Calculated properties

Task: estimate the PBEsol result for Si: the Si(001) surface with 1 C, 2 Cl and 1 Si added, structure fe144f.
Answer: energy change from the start -1.62 eV